Simulation summary

Compound  Symmetry  Method  Result
MnFeNi  #156  LDA  conventional cell volume 29.73 Å³; number of formula units Z 1
dizirconium silicide  #140  HSE06  volume of the unit cell 231.1 Å³; number of formula units Z 4
Mg3STe2  #44  PET-OMat-S (machine-learned potential)  unit cell volume (Z = 2) 362.3 Å³
KY2NbO6  R3  MACE-MPA-0 (machine-learned potential)  volume of the conventional unit cell (hexagonal axes, Z = 3) 457.1 Å³
Ag2InAlSe4  I-4  HSEsol  cell volume V 408.6 Å³; number of atoms in the cell 16; volume per atom 25.54 Å³
WRu2Zn  #123  LDA  cell volume V 54.57 Å³; number of formula units Z 1
HfPt4Se9Te  #156  r2SCAN+rVV10  unit cell volume (15 atoms) 336.3 Å³
TiTaFe2  Fm-3m  SevenNet-l3i5 (machine-learned potential)  unit cell volume (Z = 4) 219.3 Å³
SrPd2As2  P4/nmm  PET-OMat-S (machine-learned potential)  cell volume V 204.9 Å³; number of formula units Z 2; volume per atom 20.49 Å³
YCd2SbO6  #146  HSE06  unit-cell volume (hexagonal axes) 393.4 Å³; number of formula units Z 3
Ag5Sn  C2  PBEsol  cell volume V 211.1 Å³; number of atoms in the cell 12
Fr2RbV3F12  #148  r2SCAN+U  unit cell volume (hexagonal axes, 54 atoms) 945.0 Å³
Zn9Be2Mn2As2Te10  #137  r2SCAN+rVV10  unit cell volume 1274 Å³; number of atoms in the cell 50; volume per atom 25.49 Å³
AlSc2In2N5  Imm2  r2SCAN  unit cell volume 226.5 Å³; number of formula units Z 2
Sc3ZrSn2  #115  r2SCAN  volume of the unit cell 142.4 Å³; number of atoms in the cell 6
NiGeF6  R-3  PBEsol  unit-cell volume (hexagonal axes, Z = 3) 278.0 Å³
FeReF7  #1  r2SCAN+U+rVV10  cell volume V (Z = 1) 108.3 Å³; volume per atom 12.03 Å³
TiCo3P2  #12  r2SCAN  unit cell volume (36 atoms) 415.4 Å³
chalcopyrite InGaP2  -  LDA  volume of the conventional unit cell 355.1 Å³; number of formula units Z 4
Am3Si2B6O16  #2  r2SCAN  conventional cell volume 289.4 Å³; number of formula units Z 1; volume per atom 10.72 Å³
TaCoGe  P-43m  PBEsol  unit-cell volume (Z = 4) 189.5 Å³
cadmium germanium nitride  #187  LDA  unit cell volume 60.76 Å³; number of formula units Z 1
Co3Ag2PdSb6  #148  HSE12  volume of the conventional unit cell (hexagonal axes) 695.2 Å³; number of formula units Z 3; volume per atom 19.31 Å³
titanium(IV) telluride  #227  HSE06  unit-cell volume (48 atoms) 1343 Å³; volume per atom 27.99 Å³